We ran optPBE-vdW on RhCu11 in C2/m and found that its unit cell volume is 296.8 Å³, its number of formula units Z is 2 and its volume per atom is 12.37 Å³. We ran SevenNet-l3i5 (machine-learned potential) on Cu1 Mo1 Nb1 Ti1 in F-43m, cubic and found that its volume of the unit cell (16 atoms) is 248.8 Å³.